K₃Ce₂PrS₆ in C2/m, #12 / r2SCAN+rVV10 / local magnetic moment on Ce excluding the Pr 4f moments: 0.99 μB